Simulation summary

SnSc [Pnma, #62] | r²SCAN | PDOS(E_F) of scandium 3d orbitals per eV per atom of Sc 0.75 | PDOS(E_F) of tin 5s orbitals per eV per atom of Sn 0.010 | PDOS(E_F) of tin 5p orbitals per eV per atom of Sn 0.20